DFT results

ScAgSe2 in C2/m; SevenNet-l3i5+D3(BJ) (machine-learned potential); total-energy difference E − E_P3m1 -9.23 meV/atom